We ran r2SCAN+U on orthorhombic thulium orthochromite and found that its number of 5d electrons per thulium atom in filled states is 1.2, its occupied Tm 5d band center relative to the valence band maximum is -3.90 eV, its number of 3d electrons per chromium atom in filled states is 4.1, its occupied Cr 3d band center relative to the valence band maximum is -2.29 eV, its number of 2p electrons per oxygen atom in filled states is 5.0 and its occupied O 2p band center relative to the valence band maximum is -3.34 eV.

We ran HSE06 on CdPd$_{2}$La$_{2}$ (#127) and found that its computed bandgap is 0.00 eV.

When PdSeO3 (Pnma) (at 300 K) is calculated with r2SCAN, the cubic force at classical thermal amplitudes (% of harmonic) is 16, the percentage share of four-phonon interactions in the scattering of heat-conducting phonons is 14 and the percent of lattice heat conduction due to interband phonon tunneling is 4.

We ran r2SCAN on Ag$_{4}$BaO$_{3}$ (#123) and found that its density is 7.83 g cm⁻³, its energy above the convex hull of competing phases is 27 meV/atom, its atomization energy per atom is 3.60 eV/atom and its density of states at the Fermi level is 0.23 per eV per atom.